Simulation summary

PBEsol with the coupling to phonons gives Ca₃Al₂Si₄ (calcium aluminum silicide) (space group P-3m1) a Sommerfeld coefficient of 12.63 mJ/(mol K²). PBEsol with the coupling to phonons gives MoTcZn (space group I4mm) a Sommerfeld coefficient of 11.44 mJ/(mol K²). PBEsol with the coupling to phonons predicts that intermetallic NbBeZn (space group Imma) has a Sommerfeld coefficient of 2.95 mJ/(mol K²). PBEsol with the coupling to phonons predicts that Be₂Th₃Si₃H (space group P-62m) has a Sommerfeld coefficient of 11.09 mJ/(mol K²). PBEsol with the coupling to phonons gives MgTa₃C₄ (magnesium tantalum carbide) (space group Pm-3m) a Sommerfeld coefficient of 8.20 mJ/(mol K²). PBEsol with the coupling to phonons gives intermetallic Li₂Ca (space group Fd-3m) a Sommerfeld coefficient of 7.01 mJ/(mol K²). PBEsol with the coupling to phonons gives intermetallic Ta₂Nb (space group P-3m1) a Sommerfeld coefficient of 16.54 mJ/(mol K²). PBEsol with the coupling to phonons predicts that Sc₂NbMoC₄ (scandium niobium molybdenum carbide) (space group R-3m) has a Sommerfeld coefficient of 11.95 mJ/(mol K²).